Calculated properties

Task: estimate the r2SCAN+rVV10 result for Ag2BaSSe3V in No. 1.
Answer: energy above hull 71 meV/atom, cohesive energy 4.05 eV/atom, states at Fermi level 0.11 per eV per atom, unenhanced Sommerfeld coefficient 2.08 mJ/(mol K²) and density 5.56 g/cm³

Q: What does r2SCAN give for Mg16AuZn12 in Cm?
A: The energy above hull is 46 meV/atom, the cohesive energy is 1.79 eV/atom, the states at Fermi level is 0.31 per eV per atom, the unenhanced Sommerfeld coefficient is 21.2 mJ/(mol K²), the density is 4.37 g/cm³ and the formation energy with spin-orbit coupling is -0.118 eV/atom.

Task: estimate the r2SCAN result for Au6Cu2Zn in No. 12.
Answer: energy above hull 13 meV/atom, cohesive energy 3.39 eV/atom, states at Fermi level 0.24 per eV per atom, unenhanced Sommerfeld coefficient 5.22 mJ/(mol K²), density 15.98 g/cm³ and formation energy with spin-orbit coupling -0.091 eV/atom

Q: What does r2SCAN+rVV10 give for AgBr5Pd in No. 15?
A: The energy above hull is 42 meV/atom, the cohesive energy is 2.45 eV/atom, the states at Fermi level is 0.37 per eV per atom, the unenhanced Sommerfeld coefficient is 6.09 mJ/(mol K²) and the density is 5.41 g/cm³.

Task: estimate the r2SCAN result for Ge2NiPt in No. 31.
Answer: energy above hull 24 meV/atom, cohesive energy 4.88 eV/atom, states at Fermi level 0.30 per eV per atom, unenhanced Sommerfeld coefficient 2.80 mJ/(mol K²), density 11.06 g/cm³ and formation energy with spin-orbit coupling -0.341 eV/atom

Task: estimate the r2SCAN result for FeBON in P4/nmm.
Answer: energy above hull 812 meV/atom, cohesive energy 5.22 eV/atom, states at Fermi level 0.09 per eV per atom, unenhanced Sommerfeld coefficient 0.88 mJ/(mol K²) and density 4.83 g/cm³

Q: What does r2SCAN give for Ti5Ir6Ga in Immm?
A: The energy above hull is 4 meV/atom, the cohesive energy is 6.68 eV/atom, the states at Fermi level is 0.50 per eV per atom, the unenhanced Sommerfeld coefficient is 14.3 mJ/(mol K²), the density is 13.79 g/cm³ and the formation energy with spin-orbit coupling is -0.912 eV/atom.

Q: What does r2SCAN+rVV10 give for C6H8FeN10O2S2 in C2/c?
A: The energy above hull is 338 meV/atom, the cohesive energy is 4.52 eV/atom, the states at Fermi level is 0.10 per eV per atom, the unenhanced Sommerfeld coefficient is 7.0 mJ/(mol K²) and the density is 1.78 g/cm³.

Q: What does r2SCAN give for AgPd2Sc in No. 123?
A: The energy above hull is 11 meV/atom, the cohesive energy is 4.46 eV/atom, the states at Fermi level is 0.21 per eV per atom, the unenhanced Sommerfeld coefficient is 1.96 mJ/(mol K²) and the density is 9.35 g/cm³.

Q: What does r2SCAN give for Cr3H12Rb2Sr in No. 166?
A: The energy above hull is 24 meV/atom, the cohesive energy is 2.57 eV/atom, the states at Fermi level is 0.07 per eV per atom, the unenhanced Sommerfeld coefficient is 2.9 mJ/(mol K²) and the density is 3.10 g/cm³.

Q: What does r2SCAN+rVV10 give for RbMgZrSe3 in P21/m?
A: The energy above hull is 69 meV/atom, the cohesive energy is 4.28 eV/atom, the states at Fermi level is 0.09 per eV per atom, the unenhanced Sommerfeld coefficient is 1.32 mJ/(mol K²) and the density is 4.30 g/cm³.

Q: What does r2SCAN+rVV10 give for Fr3P2 in C2/c?
A: The energy above hull is 5 meV/atom, the states at Fermi level is 0.46 per eV per atom, the unenhanced Sommerfeld coefficient is 5.45 mJ/(mol K²), the density is 6.11 g/cm³ and the formation energy with spin-orbit coupling is -0.444 eV/atom.